Simulation summary

- In₂Li₂SiS₆ in Cc, neutral indium on the lithium site (site 2 of 2), 44-atom simulation cell, with respect to the elemental phases: r2SCAN meta-GGA formation energy 2.71 eV
- Ni₂Ti₄P₃ in Amm2: r2SCAN meta-GGA absorption of a small sphere in water (400 to 700 nm) 14 μm²/μm³, absorption of a small sphere in water (700 to 1350 nm) 4.4 μm²/μm³
- Sn₅AuSe₄ in I4/mmm: r2SCAN+rVV10 states at the Fermi level 0.21 per eV per atom
- CuH₄P₂O₆ in P2₁/c: r2SCAN meta-GGA bulk over shear modulus 1.78, longitudinal sound speed 4.33 km/s, transverse sound speed 2.45 km/s, mean sound speed 2.73 km/s, Debye temperature 370 K, minimum lattice thermal conductivity 1.1 W/(m K)
- orthorhombic Sr₂PdO₃(001)/rhombohedral RbHoSe₂(0001): r2SCAN+rVV10 with HSE06 band edges (remark: 4f levels left out) valence offset (film less substrate) -1.33 eV, conduction offset (film less substrate) -1.87 eV
- Ga₂Co₃Tb in P6/mmm: r2SCAN meta-GGA nearest neighbours (Co–Co) 2.40 Å, nearest neighbours (Co–Ga) 2.46 Å, nearest neighbours (Tb–Co) 2.81 Å
- Pnma CaTiO3(001) on F-43m ZnSe(110): r2SCAN+rVV10 with HSE06 band edges valence offset (film less substrate) -2.59 eV, conduction offset (film less substrate) -1.00 eV
- AuAgCe₂Si₂ in P3m1, ε_[11̄00] = -4.5%, uniaxial: PBEsol+SOC net magnetic moment 0.27 μB/atom
- PtCo₃Sc₂ in R3̄m: r2SCAN meta-GGA interband ε2 (3 eV) 14, interband ε2 (5 eV) 8.1
- RhPd₃Bi₂O₈ in P1̄: r2SCAN meta-GGA elastic constant (C45) 4.2 GPa, elastic constant (C46) 3.0 GPa, elastic constant (C56) 7.4 GPa
- Mg₅BaP₄ in P3̄m1, ε_[11̄00] = +1.5%, uniaxial: DFT (PBEsol) computed smallest direct gap 1.434 eV
- Cu₃Sr₂O₄Br₂ in I4/mmm: r2SCAN meta-GGA gap slope with pressure 25.9 meV/GPa, computed gap slope with log volume -1.16 eV, computed least direct gap slope with log volume -0.69 eV, log moment slope with log volume 0.01, hydrostatic bulk modulus 44.7 GPa
- ZrY₂N₃ in P3̄m1: DFT (PBEsol) bulk modulus 204 GPa
- ZnSe₀.₉₆₄O₀.₀₃₆ in F4̄3m, random substitutional alloy: r2SCAN meta-GGA mean nearest neighbour distances (Zn–Se) 2.45 Å, mean nearest neighbour distances (Zn–O) 2.06 Å
- SnPO₃F in P2₁/c, chlorine substituting for oxygen, 4e site at (0.24, 0.58, 0.98), most favorable growth conditions for the defect: r2SCAN+rVV10 with HSE06 band edges formation energy with Fermi level at valence band top (charge +1) -0.49 eV, formation energy with Fermi level at valence band top (charge 0) 2.67 eV, formation energy with Fermi level at valence band top (charge -1) 4.79 eV
- Ga₂YLuBa₄O₁₀(101) slab in P1̄: r2SCAN meta-GGA surface energy 1.02 J/m2
- NaLuBeSe3 in Cmcm: r2SCAN with spin–orbit coupling valence spin splitting 0.00 meV, valence spin splitting coefficient α 0.00 eV Å, conduction spin splitting 0.00 meV, conduction spin splitting coefficient α 0.00 eV Å
- cubic Laves phase Fe₂Hf: r2SCAN meta-GGA states at the Fermi level per eV per atom of its element (Hf 5d) 0.39, states at the Fermi level per eV per atom of its element (Fe 3d) 0.37
- stannite CuZn2InS4 in I-42m: r2SCAN meta-GGA highest mode slope 6.2 cm-1/GPa, highest mode Gruneisen parameter 1.40, least Gruneisen parameter of modes from 50 cm-1 -0.6, bulk modulus 76 GPa
- CsVMoF6 in Imma: r2SCAN+U site moments (V) 2.24 μB, site moments (Mo) 1.75 μB
- CaC2-type BaO₂: r2SCAN meta-GGA bulk modulus 77 GPa; vs observed: bulk modulus 105 GPa
- GaAlSb2 in P-4m2, at 300 K: r2SCAN+rVV10 median free path (heat carriers) 1000 nm, median speed (heat carriers) 2.4 km/s, median lifetime (heat carriers) 430 ps
- talc-1A (Mg₃Si₄O₁₂H₂): r2SCAN+rVV10 vibrational free energy (50 K) 115 meV/atom, vibrational free energy (100 K) 115 meV/atom, vibrational free energy (200 K) 110 meV/atom, vibrational free energy (298 K) 100 meV/atom, vibrational free energy (600 K) 41 meV/atom, vibrational free energy (1000 K) -88 meV/atom
- Sn₂IrNi in P3̄m1: r2SCAN meta-GGA shear modulus 55 GPa, Young's modulus 147 GPa
- Lu₂CaO₄ in Cmcm, electrons as charge carriers: HSE06 with spin–orbit coupling Seebeck coefficient at 600 K (doping 1e+18 per cm³) -550 μV/K, Seebeck coefficient at 600 K (doping 1e+19 per cm³) -353 μV/K, Seebeck coefficient at 600 K (doping 1e+20 per cm³) -168 μV/K, Seebeck coefficient at 600 K (doping 1e+21 per cm³) -47 μV/K
- Sn₅Rh₆Ca₃ in Pmmn: r2SCAN meta-GGA plasma frequency 2.64 eV, rms Fermi velocity 4.11 ×10⁵ m/s, resistivity times mean free path 30.7 ×10⁻¹⁶ Ω m², lowest plasma frequency 1.47 eV, highest plasma frequency 3.74 eV, resistivity times mean free path along best axis 15.8 ×10⁻¹⁶ Ω m²
- Ag₂Mg₅La in Immm: r2SCAN meta-GGA elastic constant (C44) 14.8 GPa, elastic constant (C55) 33.7 GPa, elastic constant (C66) 37.0 GPa
- Ta₅Ge₃ in I4/mcm: r2SCAN meta-GGA phonon-limited resistivity at 300 K 33.0 μΩ cm; vs observed: resistivity 159.9 μΩ cm (α, 298 K)
- C8H16N2O6S in C2/c: r2SCAN+rVV10 energy above hull 104 meV/atom, cohesive energy 4.46 eV/atom, density 1.59 g/cm³
- K2NdTmS4 in P2/m: r2SCAN+rVV10 mean electron effective mass 0.58 m_e
- amorphous TiO2, Al on Ti's site: HSE06 hybrid DFT (remark: this method missed its lab check; a learned potential made the glass) standard deviation over sites of the vertical level above valence band (charge 0 to -1) 0.30 eV
- Ga₂SeS in Pmn2₁, free-standing 2D crystal, 2-layer slab: PET-OMat-S+D3(BJ) (machine-learned potential) cleavage energy 0.28 J/m2